Computed values

Q: What does r²SCAN+rVV10 give for Cs2PbF6 (space group P63mc)?
A: The calculated band gap is 4.53 eV.

Task: estimate the r²SCAN, for the best-conducting or the mean polarisation result for BaMg3Cd2 (space group P6/mmm).
Answer: energy of the lowest plasmon for the best-conducting or the mean polarisation 8.72 eV